Simulation summary

formula	space group	system	method	result
In2Al2SbAs3	P-4m2	-	GGA-PBEsol	wavenumber of the lowest-lying optical phonon at the Brillouin zone centre (negative if imaginary) 36.98 cm⁻¹
tetragonal AlB2N2P	I-4m2	-3% uniaxial strain along [110]	GGA-PBEsol	wavenumber of the lowest-lying optical phonon at the Brillouin zone centre (negative if imaginary) 276.2 cm⁻¹; average κL at 300 K 86.77 W/(m·K); phonon thermal conductivity perpendicular to the c-axis at 300 K 94.00 W/(m·K); average κL at 300 K (isotopically pure) 89.63 W/(m·K)
RhPtAs	F-43m	-	PET-OMat-S (machine-learned potential)	wavenumber of the lowest-lying optical phonon at the Brillouin zone centre (negative if imaginary) 153.5 cm⁻¹
Ca3ZnAg2	P4/mmm	-	PET-MAD-S 1.6 (machine-learned potential)	wavenumber of the lowest-lying optical phonon at the Brillouin zone centre (negative if imaginary) 65.62 cm⁻¹
ThCr2Si2-type SrCo2Si2	I4/mmm	-	MACE-MPA-0 (machine-learned potential)	wavenumber of the lowest-lying optical phonon at the Brillouin zone centre (negative if imaginary) 143.5 cm⁻¹
rhombohedral Rb2CsAsF6	R3	on the lattice of CsRb2SbF6	HSE	wavenumber of the lowest-lying optical phonon at the Brillouin zone centre (negative if imaginary) 53.16 cm⁻¹
monoclinic BiSbTe5	Cm	-	PET-MAD-S 1.6+D3(BJ) (machine-learned potential)	wavenumber of the lowest-lying optical phonon at the Brillouin zone centre (negative if imaginary) 36.62 cm⁻¹
tetragonal Zr2As	I4/mmm	at 8 GPa	SOGGA11	wavenumber of the lowest-lying optical phonon at the Brillouin zone centre (negative if imaginary) 95.84 cm⁻¹
hexagonal InCu	P63/mmc	-1.5% uniaxial strain along [1-100]	LDA	wavenumber of the lowest-lying optical phonon at the Brillouin zone centre (negative if imaginary) 111.3 cm⁻¹
ScTaN2O	Fmm2	-	GGA-PBEsol	wavenumber of the lowest-lying optical phonon at the Brillouin zone centre (negative if imaginary) 108.6 cm⁻¹; average ε∞ 8.222; directionally averaged long-wavelength refractive index 2.868
monoclinic Zr3Ca2O8	C2/m	-	rigid-ion Morse (force field)	wavenumber of the lowest-lying optical phonon at the Brillouin zone centre (negative if imaginary) 137.1 cm⁻¹
rhombohedral Sn2Se3	R-3m	-	rVV10	wavenumber of the lowest-lying optical phonon at the Brillouin zone centre (negative if imaginary) 43.55 cm⁻¹